DFT-r2SCAN gives the Ba-Pd-Al compound BaPd$_4$Al$_8$ (I4/mmm, No. 139) a plasma frequency of 4.21 eV, a rms Fermi velocity of 6.83 ×10⁵ m/s, a resistivity times mean free path of 20.6 ×10⁻¹⁶ Ω m², a lowest plasma frequency of 3.62 eV, a highest plasma frequency of 4.47 eV and a resistivity times mean free path along best axis of 18.9 ×10⁻¹⁶ Ω m².

r²SCAN+U predicts that barium nickel osmium oxide (Ba$_4$NiOs$_2$O$_{12}$) (R$\bar{3}$m, No. 166) has a plasma frequency of 0.56 eV, a rms Fermi velocity of 0.90 ×10⁵ m/s, a resistivity times mean free path of 151 ×10⁻¹⁶ Ω m², a lowest plasma frequency of 0.54 eV, a highest plasma frequency of 0.57 eV and a resistivity times mean free path along best axis of 148 ×10⁻¹⁶ Ω m².